First-principles data

We ran r2SCAN with spin–orbit coupling on Fe5Co [Cmmm] and found that its Co orbital magnetic moment (spin quantization axis along b) is 0.064 Bohr magnetons and its mL(Co) with spins along the c direction is 0.064 Bohr magnetons.
We ran r2SCAN and r2SCAN+rVV10 on Ba2OS [Pmn21] (remark: signs depend on the cell's orientation) and found that its ionic contribution to the Pockels coefficient r33 is 3.29 pm/V, its ionic contribution to the Pockels coefficient r51 is -4.64 pm/V, its ionic contribution to the Pockels coefficient r42 is -3.25 pm/V, its ionic contribution to the Pockels coefficient r13 is -2.84 pm/V and its ionic contribution to the Pockels coefficient r23 is -1.70 pm/V.